| formula | symmetry | case | theory | result |
|---|---|---|---|---|
| trigonal MoVS2Se2 | P3m1, No. 156 | - | DFT (r2SCAN) | electronic density of states near the Fermi level (within about 0.2 eV) 0.135 states/eV per atom; spin polarisation in the vicinity of the Fermi level -63.04 %; largest single-site spin moment (m_max) 1.042 Bohr magnetons |
| monoclinic Ta6Nb2C5As4 | P2/m, No. 10 | - | DFT (r2SCAN) | ΔHf -0.58 eV/atom |
| monoclinic C2H12BI3N2 | P21/m, No. 11 | - | r²SCAN+rVV10 | energy above hull (E_hull) 112 meV per atom; atomization energy per atom 3.50 eV/atom; mass density 2.81 g/cm³; formation energy with SOC -0.311 eV/atom |
| monoclinic LiTl2EuCl6 (lithium thallium europium chloride) | P21/c, No. 14 | - | r²SCAN+rVV10 | average volume per atom 26.6 Å3/atom |
| monoclinic AgZnAsS3 | Cc, No. 9 | neutral Zn vacancy, Zn-rich growth conditions | DFT (r2SCAN) | defect formation enthalpy ΔHf 3.49 eV |
| ZrV3C | Pnma | - | DFT (r2SCAN) | bulk modulus B0 191 GPa |
| monoclinic Ba3Mg2Sb4 (barium magnesium antimonide) | C2/m, No. 12 | T = 300 K | r²SCAN+rVV10 | median mean free path of heat carriers 19 nm; median speed of heat-carrying phonons 1.6 km s⁻¹; median phonon lifetime (heat-carrying modes) 13 ps |
| rhombohedral Hg3Be2S5 (mercury beryllium sulfide) | R3m, No. 160 | uniaxial [0001] strain of -2% | hybrid DFT (HSE06) | calculated Eg 1.20 eV |